Calculated properties

1. AlSbSe₄ (space group C2/m): r2SCAN+rVV10 bulk modulus B_0 33 GPa
2. YAuO2 (space group P63/mmc): r2SCAN bulk modulus B_0 125 GPa
3. C₁₄H₁₁ClN₂OS (space group P1̄): r2SCAN+rVV10 bulk modulus B_0 12 GPa
4. NiCaAs₂O₇ (space group P2₁/c): r2SCAN+U bulk modulus B_0 88 GPa
5. Hg6SiAs2Te2F6 (space group P3m1): r2SCAN+rVV10 bulk modulus B_0 21 GPa
6. In₃AgAs₂S₂ (space group P4̄m2): r2SCAN+rVV10 bulk modulus B_0 61 GPa
7. Y₃Ba₄H₁₇ (space group R3̄): r2SCAN bulk modulus B_0 47 GPa
8. Sc₄ON (space group Imma): r2SCAN bulk modulus B_0 112 GPa
9. CuLaSi₃ (space group I4mm): PBEsol bulk modulus B_0 103 GPa
10. RuCoBaP₂ (space group I4̄m2): r2SCAN bulk modulus B_0 101 GPa
11. SnCrO₂ (space group P6₃/mmc): r2SCAN+U bulk modulus B_0 149 GPa
12. InRuSc (space group I4mm): r2SCAN bulk modulus B_0 125 GPa
13. Zn₂IrBa (space group Cmcm): r2SCAN bulk modulus B_0 54 GPa
14. ZnCu₂CaO₄ (space group P4₂/mmc): r2SCAN bulk modulus B_0 160 GPa
15. Ca₂BaCs₂Se₄ (space group C2/m): PET-OMAD-S (machine-learned potential) bulk modulus B_0 15 GPa
16. telluronevskite (Bi₃TeSe₂) (space group P3̄m1): r2SCAN+rVV10 bulk modulus B_0 34 GPa
17. FeNb₃ (space group Pm3̄n): r2SCAN bulk modulus B_0 172 GPa
18. AlAu₅Li₂ (space group Pbam): r2SCAN bulk modulus B_0 108 GPa
19. Al₃InAu₄Ca₂ (space group P4̄m2): r2SCAN bulk modulus B_0 85 GPa
20. Sc₄GeTe₄ (space group C2/m): r2SCAN+rVV10 bulk modulus B_0 51 GPa
21. IrRuP (space group F4̄3m): r2SCAN bulk modulus B_0 283 GPa
22. Bi12TiO20 (space group I23): r2SCAN bulk modulus B_0 61 GPa
23. NaHS (sodium hydrosulfide) (space group P2₁/m), in the NaHSe lattice: PBEsol bulk modulus B_0 8 GPa
24. La8Rh7 (space group P-3m1): r2SCAN bulk modulus B_0 71 GPa